First-principles data

rhombohedral Ti$_2$V$_3$Fe [R$\bar{3}$m]; hybrid DFT (HSE06); unit cell volume (hexagonal axes, 18 atoms) 248.8 Å³
Sc3OsC4 [Immm]; DFT (PBE); unit cell volume (16 atoms) 185.9 Å³
HfRhSi [Pnma]; DFT (r2SCAN); unit cell volume (Z = 4) 187.4 Å³
tetragonal NiCu$_2$ [I4/mmm]; DFT (PBE); unit cell volume 69.66 Å³; number of formula units Z 2
Zn3CdSn8 [Pm-3m]; optB88-vdW; unit cell volume (12 atoms) 321.1 Å³; volume per atom 26.76 Å³
fcc Ar [Fm$\bar{3}$m]; r2SCAN+D3(BJ); unit cell volume 148.5 Å³; number of atoms in the cell 4; volume per atom 37.13 Å³
CoNiGeSi [P21]; SevenNet-l3i5 (machine-learned potential); unit cell volume (Z = 2) 95.84 Å³
KCuF4 [I4/mcm]; r2SCAN+U; unit cell volume (24 atoms) 366.2 Å³
Ca2La4Ge2ON [I4/mmm]; DFT (PBEsol); unit cell volume 461.2 Å³; number of formula units Z 2; volume per atom 23.06 Å³
rhombohedral Bi$_3$O$_3$S [R$\bar{3}$]; r2SCAN+rVV10; unit cell volume (hexagonal axes) 818.6 Å³; number of atoms in the cell 42
tetragonal BaCu$_2$P$_4$ [I4/mmm]; PET-OMat-S (machine-learned potential); unit cell volume 270.2 Å³; number of formula units Z 2
tetragonal Sc$_2$AgCuCl$_8$ [P$\bar{4}$]; SevenNet-l3i5 (machine-learned potential); unit cell volume 365.9 Å³; number of formula units Z 1